ML PtSe$_{2}$ on a Zn(10$\bar{1}$0) electrode by r2SCAN+rVV10 -> change of vacuum level on adding the sheet 0.428 eV